Calculated properties

r2SCAN+rVV10 gives MgSb (Pnma, #62) a PDOS(EF) of antimony 5s orbitals per eV per atom of Sb of 0.025 and a PDOS(EF) of antimony 5p orbitals per eV per atom of Sb of 0.34. r2SCAN gives Ca2Pt4Ga3Sn (P-4m2, #115) a volume-specific absorption cross-section σ_abs/V of a small sphere in H₂O (400–700 nm) of 26 μm²/μm³ and a volume-specific absorption cross-section σ_abs/V of a small sphere in H₂O (700–1350 nm) of 4.3 μm²/μm³. r2SCAN+rVV10 shifted to the HSE06 gap gives RbMnSb (P4/nmm, #129) a theoretical optical absorption onset relative to Eg of 0.04 eV, a photon energy hν at the 10 per micron onset of direct absorption of 2.26 eV, an absorption coefficient at 589 nm from direct transitions of 4.9 per μm and an ideal PCE at 0.5 μm absorber thickness (direct transitions only) of 26.2 %. r2SCAN gives In3GaSb4 (R3m, #160) (remark: metallic, and in good metals electrons carry most of the heat; the lattice part leaves out scattering by electrons, so may be too high) a lowest zone-centre optic mode frequency (negative when imaginary) of 30.05 cm-1, a directionally averaged lattice thermal conductivity κL at 300 K of 11.15 W m-1 K-1, a 300 K lattice thermal conductivity (LTC) transverse to the c axis of 11.74 W m-1 K-1 and a mean phonon thermal conductivity κph at 300 K, excluding phonon-isotope scattering of 11.23 W m-1 K-1. HSE12 predicts that W2AlRh (Pmm2) has a cell volume per atom of 14.9 A^3/atom. r2SCAN with HSE06's shift gives glassy Hf18.8Al9.4Si6.6O65.1 (remark: a learned potential made the glass) a theoretical Tauc band gap of 5.849 eV and a refractive index n at λ = 633 nm of 1.861. r2SCAN+rVV10 with HSE06 band edges gives a native Te interstitial (Te(i)) in NiAs-type magnesium telluride (in the growth limit that most favours this defect) a formation energy for EF in the middle of the band gap of 2.76 eV. r2SCAN+rVV10 gives Ba2Ag4Sb3As (P-4m2, #115) a magnitude of the As quadrupole coupling constant of 157 MHz and a highest-frequency As NQR line of 78.7 MHz. r2SCAN+rVV10 gives C10H18O4Sn2 (P-1, #2) an effective electron mass at 11° to the [011] direction of 22 m_e and an effective electron mass at 20° to the [11−1] direction of 41 m_e. r2SCAN gives GaAl2BSb4 (Pm, #6) a theoretical direct band gap of 0.550 eV. r2SCAN+U predicts that KCoB4O6F3 (P2_1/c, #14) has a principal EFG component Vzz at the K site of 1.28 ×10²¹ V/m², an EFG asymmetry parameter η at the K site of 0.86, a magnitude of the K quadrupole coupling constant of 1.87 MHz, a highest-frequency K NQR line of 1.04 MHz, a principal EFG component Vzz at the Co site of 9.71 ×10²¹ V/m² and an EFG asymmetry parameter η at the Co site of 0.30. PBE0 predicts that the C-Ta pair (C(O)–Ta(Hf)) in monoclinic hafnium(IV) oxide (P2_1/c, #14) has a (+4/+3) defect level above the top of the valence band of 2.82 eV, a (+3/+2) defect level above the top of the valence band of 2.89 eV, a (+2/−1) defect level above the top of the valence band of 3.04 eV and a (−1/−2) defect level above the top of the valence band of 5.93 eV. r2SCAN + SOC gives holes in C6H2KN3O7 (P2_1/m, #11) a peak τ-scaled power factor σS²/τ at 300 K of 8.8 ×10¹⁰ W/(m K² s), a peak τ-scaled power factor σS²/τ at 600 K of 13 ×10¹⁰ W/(m K² s) and a peak τ-scaled power factor σS²/τ at 900 K of 14 ×10¹⁰ W/(m K² s). r2SCAN predicts that the 121Sb Mössbauer resonance in Pb2YSbO6 (C2/m, #12) has a Sb IS vs. InSb of 8.34 mm/s, an electric quadrupole interaction parameter eQV_zz for antimony of 2.07 mm/s, a principal EFG component Vzz at the Sb site of -4.73 ×10²¹ V/m² and an EFG asymmetry parameter η at the Sb site of 0.18. HSE06+D3(BJ) gives HfSnSe2Te2 (P-3m1, #164) a lowest zone-centre optic mode frequency (negative when imaginary) of 29.71 cm-1. r2SCAN+D3(BJ) gives ScV3O4Cl4 (Fmm2, #42) a mean V–neighbor distance (4 nearest neighbors) of 2.029 Å.